Calculated properties

We ran r2SCAN meta-GGA on Sc4GeSe2O in P2/m and found that its min. optical phonon freq. at Γ (imag. as negative) is 78.85 1/cm. We ran r2SCAN meta-GGA on Pd5PtAu2 in Pbam and found that its avg. Im ε_inter for λ from 800 to 2500 nm is 41. We ran r2SCAN+rVV10 on C10H16N2O9S3 in P-1 and found that its mh* along [110] is 37 m_e. We ran DFT-LDA on LiMgInO3 in Imm2 and found that its me* is 0.31 m_e. We ran r2SCAN+U on Yb2Be2NiSi2O10 in P2_1/c and found that its computed energy band gap is 0.37 eV. We ran r2SCAN meta-GGA on BaGd2O4 in Fd-3m and found that its me* is 0.49 m_e. When a Cd vacancy in CdGa4As4S in R3m (under the most favorable growth conditions for the defect) is calculated with r2SCAN with HSE06 band edges (remark: further charges may be stable), the defect formation energy at mid-gap is 1.07 eV. We ran r2SCAN+U on Zn2FeScO5 in P6_3mc and found that its net magnetization is 0.00 μB per atom. We ran r2SCAN meta-GGA on Mg3ZrO5 in Cmcm and found that its atomic volume is 10.0 Å^3/atom. When Mg8Ga2Al in Immm is calculated with r2SCAN meta-GGA, the imaginary dielectric function ε2 (interband only) at 3 eV is 9.0 and the imaginary dielectric function ε2 (interband only) at 5 eV is 1.4. When Li at the Mg position in Mg3WN4 in Pmn2_1 (2a site at (0, 0.16, 0)) is calculated with r2SCAN with HSE06 band edges (remark: further charges may be stable), the 300 K emission peak width (FWHM) for capture of a CBM electron by the 0 charge state is 0.47 eV. We ran HSE06+D3(BJ) on HfTi2S6 in P-31m and found that its atomic volume is 19.0 Å^3/atom. When amorphous Al56Si44 oxynitride with 5% N is calculated with r2SCAN+rVV10 (remark: a learned potential made the glass), the ε∞ is 2.59 and the static permittivity εs is 6.60. We ran r2SCAN meta-GGA on AgI in F-43m and found that its ΔHf is -0.31 eV atom⁻¹. In experiments on AgI (F-43m), the formation enthalpy is -14.91 kcal/mol (zinc blende (γ)). When Ti4SiN3 in P6_3/mmc is calculated with linear response in r2SCAN, the electron-phonon coupling strength is 0.64. We ran r2SCAN+U+rVV10 on the (11-20) surface of CsNiCl3 in P63/mmc (ending in half a plane of CsNiCl over Cl) and found that its on-site magnetic moment μ of the outermost Ni atoms is 1.62 μB.